First-principles data

r2SCAN meta-GGA predicts that tetragonal Rb2NaNiF6 (I4/mmm) (bands: r2scan) has a W (frontier d-orbital bandwidth) of 2.31 eV, a largest hopping integral in the frontier d bands of 0.029 eV and a variation in orbital energy among the frontier d orbitals of 2.10 eV.
r²SCAN fit to orders predicts that orthorhombic SrMnP2 (Amm2) (transition: Néel) has a Weiss temperature θ from a fit to spin-configuration energies of -2528 K, a spin-wave bandwidth from exchange constants fitted to magnetic orderings of 225 meV and a magnon velocity v_m by energy-mapping analysis of 44.6 km/s.
r2SCAN meta-GGA gives Ca2SnS4 (Cmmm) an average volume per atom of 25.3 Å³/atom.
GGA-PBEsol gives tetragonal Mn3Zn2Al (P4/mmm) a magnetic moment per atom of 1.40 μ_B/atom.
r2SCAN meta-GGA predicts that antifluorite Rb2Se (Fm-3m) (+1.2% biaxial strain in the (001) plane) has a calculated band-gap energy of 2.16 eV.
r²SCAN+rVV10 predicts that monoclinic LiBe2F5 (C2/c) has a ΔH_f of -3.43 eV atom⁻¹.
revPBE gives tetragonal Mn3Zn2In (P4/mmm) a calculated band-gap energy of 0.00 eV.
r2SCAN meta-GGA gives BaAl2O4 (I-4) a ρ_calc of 3.80 g/cc and a cohesive energy of 6.21 eV atom⁻¹. Measurements on BaAl2O4 (P63) find a density of 3.99 g/cm³.
GGA-PBEsol gives trigonal AlB2N2P (P3m1) ((0001) in-plane biaxial strain of +0.75%) (remark: without LO-TO splitting) a highest optical phonon frequency at Γ of 1040 cm-1.
GGA-PBEsol predicts that Na2MgSe2 (Ibam) (+2.4% uniaxial strain along [001], other dimensions held) has a lowest Γ-point phonon frequency excluding acoustic modes (imaginary reported as negative) of -34.81 cm-1, an average high-frequency dielectric constant of 4.396 and a n_∞ (orientational average) of 2.097.
r2SCAN meta-GGA gives orthorhombic WMoCr2Rh6 (Amm2) an energy of the lowest non-ferromagnetic order relative to the ferromagnetic state of -252 meV per magnetic atom.
r²SCAN+rVV10 predicts that tetragonal K2Co(CO3)2 (I-42d) has a ΔH_f of -1.63 eV atom⁻¹.